Computed values

## Cs2YCu3F12 (C2/m, monoclinic)
r2SCAN results
net magnetization: 0.11 Bohr magnetons per atom

## La3Ga (Pm-3m, cubic)
PBEsol results
net magnetization: 0.00 Bohr magnetons per atom

## Cs7CuPb8 (Pa-3, cubic)
r2SCAN+rVV10 results
net magnetization: 0.00 Bohr magnetons per atom

## AuAgCo6In4 (P3m1, trigonal)
PBEsol results
net magnetization: 0.60 Bohr magnetons per atom

## BaNi2Rh (R-3m, rhombohedral)
r2SCAN results
net magnetization: 0.00 Bohr magnetons per atom

## Ca2LaPt (Pnma, orthorhombic)
r2SCAN results
net magnetization: 0.12 Bohr magnetons per atom

## Fe5Ni (P4/mmm, tetragonal)
r2SCAN results
net magnetization: 2.42 Bohr magnetons per atom

## MgZrAs2Se6 (Pm, monoclinic)
r2SCAN+rVV10 results
net magnetization: 0.00 Bohr magnetons per atom

## Co2GaGe (Fm-3m), +1.5% biaxial strain in the (001) plane
r2SCAN results
net magnetization: 0.37 Bohr magnetons per atom

## Sc2ZrCu3 (P4/mmm, tetragonal)
r2SCAN results
net magnetization: 0.00 Bohr magnetons per atom

## CaCe2O4 (Fd-3m)
HSE06 results
net magnetization: 0.29 Bohr magnetons per atom

## Sr3PbO (P6_3/mmc, hexagonal)
r2SCAN results
net magnetization: 0.00 Bohr magnetons per atom

## FePd3Cu (Cmcm, orthorhombic)
HSE06 results
net magnetization: 0.88 Bohr magnetons per atom

## Ni5Ge (Cmmm, orthorhombic)
WC results
net magnetization: 0.10 Bohr magnetons per atom

## Ti2MnFe3 (R-3m, rhombohedral)
r2SCAN results
net magnetization: 1.14 Bohr magnetons per atom

## CrMnB2 (Amm2)
r2SCAN results
net magnetization: 0.00 Bohr magnetons per atom

## La2ZnMoO6 (P-1, triclinic)
r2SCAN+U results
net magnetization: 0.00 Bohr magnetons per atom

## SrMnSb2 (P4/nmm, tetragonal), +1.5% (001) biaxial strain
TPSS results
net magnetization: 0.00 Bohr magnetons per atom

## Co2CrSe4 (P-42m, tetragonal)
rVV10+SOC results
net magnetization: 0.29 Bohr magnetons per atom

## WRuIr2 (P4/mmm, tetragonal)
r2SCAN results
net magnetization: 0.00 Bohr magnetons per atom

## Tl6MnCl8 (Fm-3m)
r2SCAN+U+rVV10 results
net magnetization: 0.33 Bohr magnetons per atom

## TlAg2CdCl8 (P2/m)
r2SCAN+rVV10 results
net magnetization: 0.00 Bohr magnetons per atom

## Y3InN4 (Pm-3m)
r2SCAN results
net magnetization: 0.00 Bohr magnetons per atom

## Ac2MnSnS6 (P2_1/c, monoclinic)
r2SCAN results
net magnetization: 0.00 Bohr magnetons per atom

## Ti3Te4 (C2/m, monoclinic)
r2SCAN+rVV10 results
net magnetization: 0.05 Bohr magnetons per atom

## La4O4N (R-3m, rhombohedral)
r2SCAN+rVV10 results
net magnetization: 0.00 Bohr magnetons per atom

## Rb2MgMnF6 (Fm-3m, cubic), FM spin arrangement
HSE06 results
net magnetization: 0.50 Bohr magnetons per atom

## C12H13CuNO3 (P-1, triclinic)
r2SCAN+rVV10 results
net magnetization: 0.00 Bohr magnetons per atom

## CrAl3 (Pmmn, orthorhombic)
r2SCAN results
net magnetization: 0.00 Bohr magnetons per atom

## Fe4Sb2O9 (Pbam, orthorhombic)
r2SCAN+U results
net magnetization: 0.00 Bohr magnetons per atom

## La2Be2O5 (C2/c)
HSE06 results
net magnetization: 0.00 Bohr magnetons per atom

## Ni3Sn-type Sc3In
r2SCAN results
net magnetization: 0.47 Bohr magnetons per atom
experiment: saturation moment per atom = 0.038 μB (approximate)